First-principles data

1. In4N2AsSb [#156]: MACE-MPA-0 (machine-learned potential) cell volume V 187.9 Å³, number of formula units Z 1
2. Zn2HgCdS4 [#156]: SevenNet-l3i5+D3(BJ) (machine-learned potential) unit cell volume 179.7 Å³, number of formula units Z 1
3. wurtzite ZnS: GGA-PBEsol cell volume V 76.98 Å³, number of atoms in the cell 4
4. CCl3F3Sn [#12]: r²SCAN+rVV10+SOC unit cell volume (Z = 4) 727.1 Å³
5. ZrCaGeO5 [#15]: SevenNet-0 (machine-learned potential) conventional cell volume (Z = 4) 445.2 Å³, volume per atom 13.91 Å³
6. AlScN2 [#129]: PET-OMAD-S (machine-learned potential) unit cell volume 78.88 Å³, number of formula units Z 2
7. vacancy-ordered double perovskite Cs2TeBr6: rVV10 unit cell volume 1299 Å³, number of formula units Z 4
8. Ga4SrSe7 [#31]: r²SCAN+rVV10 unit cell volume (24 atoms) 626.6 Å³, volume per atom 26.11 Å³
9. Pt3FeZr2Si4 [#115]: r²SCAN volume of the conventional unit cell (Z = 1) 156.0 Å³
10. La2Nb6W3Te3O36 [P-3m1]: r²SCAN unit cell volume 697.0 Å³, number of formula units Z 1, volume per atom 13.94 Å³
11. YLu2F3Br6 [C2/m]: HSE06+D3(BJ) unit cell volume (24 atoms) 647.4 Å³
12. NiCuLaGe2 [#119]: PET-OMat-S (machine-learned potential) cell volume 178.9 Å³, number of atoms in the cell 10
13. Cu3AsS4 [#215]: MACE-MPA-0 (machine-learned potential) cell volume V (Z = 1) 149.6 Å³
14. KHf12B16Bi7 [#156]: r²SCAN+rVV10 unit cell volume 584.3 Å³, number of atoms in the cell 36
15. BiCuTe2 [#156]: LDA cell volume (Z = 1) 125.7 Å³
16. Pd3Pt4Fe [#139]: EAM (force field) unit cell volume (Z = 2) 228.7 Å³
17. In2Na2GeSe6 [#9]: r²SCAN+rVV10 volume of the unit cell (44 atoms) 1250 Å³, volume per atom 28.40 Å³
18. NbLiO3 [#12]: CHGNet 0.3.0+D3(BJ) (machine-learned potential) unit cell volume 238.7 Å³, number of atoms in the cell 20, volume per atom 11.93 Å³
19. L12 Pd3Au [Pm-3m]: r²SCAN+rVV10 unit cell volume (4 atoms) 61.32 Å³
20. BaSrAlNbO6 [F-43m]: PET-OMat-S (machine-learned potential) volume of the conventional unit cell 508.5 Å³, number of atoms in the cell 40
21. V3GeS8 [#71]: r²SCAN unit-cell volume (24 atoms) 445.3 Å³
22. maldonite (BiAu2): GGA-PBEsol cell volume V (Z = 8) 501.4 Å³
23. ZnRh4Zr2Sc [#166]: PET-MAD-S 1.6 (machine-learned potential) unit cell volume (hexagonal axes) 389.9 Å³, number of atoms in the cell 24
24. cotunnite-type CaH2 [#62]: PET-OMAD-S (machine-learned potential) cell volume V (Z = 4) 136.6 Å³, volume per atom 11.39 Å³
25. GaNbP [#189]: MACE-MPA-0 (machine-learned potential) unit cell volume (9 atoms) 140.9 Å³, volume per atom 15.66 Å³
26. MnZr2Hf3 [#65]: r²SCAN cell volume (Z = 2) 245.4 Å³
27. Bi2Sb2S3Te3 [#8]: PET-MAD-S 1.6+D3(BJ) (machine-learned potential) unit cell volume 590.9 Å³, number of atoms in the cell 20
28. SnPb4TeS4 [#160]: HSE06+D3 unit cell volume (hexagonal axes, Z = 3) 787.8 Å³
29. Ti2GaN [P63/mmc]: GGA-PBEsol cell volume V 101.3 Å³, number of formula units Z 2
30. Ga4Au4Sr [#137]: r²SCAN cell volume V (Z = 2) 364.0 Å³
31. PtSi2 [#58]: MACE-MPA-0 (machine-learned potential) volume of the unit cell (6 atoms) 98.20 Å³
32. GaRh4HfMg2 [#123]: r²SCAN unit cell volume 118.8 Å³, number of atoms in the cell 8, volume per atom 14.85 Å³